| compound | space group | theory | result |
|---|---|---|---|
| monoclinic ordered NiGe₀.₅Si₀.₅ | P2₁, monoclinic | PET-OMat-S (machine-learned potential) | volume of the conventional unit cell (8 atoms) 98.65 Å³ |
| CsTe2S4 | P1 | r²SCAN | unit cell volume (14 atoms) 484.3 Å³; volume per atom 34.59 Å³ |
| CdGeP₂ chalcopyrite | - | PBE0 | volume of the conventional unit cell 358.9 Å³; number of atoms in the cell 16 |
| orthorhombic ScAgSn | Ima2, orthorhombic | r²SCAN | volume of the unit cell (36 atoms) 765.7 Å³ |